formula, symmetry, theory, result
triclinic La27Pt17Si, P1, DFT-r2SCAN, volume of the conventional unit cell 1262 Å³; number of formula units Z 1; volume per atom 28.04 Å³
cubic LiZrPdAl, F-43m, DFT-PBEsol, volume of the conventional unit cell (16 atoms) 249.6 Å³
trigonal CdSe (cadmium selenide), P3_121, r2SCAN+rVV10, volume of the conventional unit cell 144.9 Å³; number of atoms in the cell 6; volume per atom 24.15 Å³
tetragonal BaCaVO4, I4mm, DFT-PBEsol, volume of the conventional unit cell (Z = 2) 184.4 Å³
tetragonal KMn2(CN2)N, P4/mmm, DFT-r2SCAN, volume of the conventional unit cell 91.42 Å³; number of atoms in the cell 7
tetragonal CrReNi8, P4/m, DFT (LDA), volume of the conventional unit cell 104.7 Å³; number of atoms in the cell 10
monoclinic Ba2Si3O8 (dibarium trisilicate), P2_1/c, DFT-r2SCAN, volume of the conventional unit cell (52 atoms) 819.0 Å³
tetragonal Zn2OS, I-42d, DFT-HSE06, volume of the conventional unit cell 247.2 Å³; number of formula units Z 4
rhombohedral KRhO2, R-3m, DFT-r2SCAN, "volume of the conventional unit cell (hexagonal axes, Z = 3) 150.8 Å³"
Cu4Ta3NbO12, C2, DFT-HSE06, volume of the conventional unit cell (40 atoms) 564.7 Å³
tetragonal SrAuMnAs2, I-4m2, DFT-PBEsol, volume of the conventional unit cell 209.2 Å³; number of formula units Z 2; volume per atom 20.92 Å³
monoclinic In5Se, C2/m, r2SCAN+rVV10, volume of the conventional unit cell 322.1 Å³; number of atoms in the cell 12